r2SCAN run on Cu2CoSiS4 (I-42m), (101) surface, ending in half a plane of Co over S finished: isotropic part of the surface stress tensor (positive for tension) = -0.7 N/m
r2SCAN+rVV10 run on 1T-PtTe2 (0001) on a rhombohedral NaInSe2 (10-11) substrate finished: closest atomic contact across the interface = 3.04 angstrom, dipole-induced potential shift at the interface = 0.457 eV
PBEsol run on RbLa2TlSe4 (P-6m2), on the lattice of RbY2TlSe4 (remark: without LO-TO splitting) finished: maximum zone-center phonon frequency (no LO-TO splitting) = 212 cm⁻¹
r2SCAN run on monoclinic RhSnY2 (P21/m) finished: lightness (L*) = 76, colour parameter a* = 3, CIELAB b* = 7, CIELAB chroma = 8
r2SCAN+rVV10 run on K2CaZr(C2O4)4·8H2O (I-4) finished: per-atom electron population of the occupied K(3p) states = 6.0, band center ε_3p − E_VBM of occupied K states = -10.19 eV, per-atom electron population of the occupied Zr(4d) states = 1.7, band center ε_4d − E_VBM of occupied Zr states = -4.22 eV, per-atom electron population of the occupied H(1s) states = 0.4, band center ε_1s − E_VBM of occupied H states = -6.07 eV
r2SCAN run on tetragonal AlLa2Ni3Si4 (P-4m2) finished: lightness (L*) = 73, colour parameter a* = 2, CIELAB b* = 0.00, CIELAB chroma = 2
r2SCAN+rVV10 with HSE06 band edges run on cubic RuGe (100) covered by monoclinic ScNbO4 (010) finished: valence band step from the substrate to the film = -3.26 eV, conduction band step from the substrate to the film = 1.33 eV
r2SCAN run on trigonal GaMo2O8Tl (P-3m1) finished: ΔE_hull = 6 meV/atom, cohesive energy = 5.22 eV per atom, mass per unit volume = 4.85 g/cm³, heat of formation with spin-orbit effects included = -1.961 eV per atom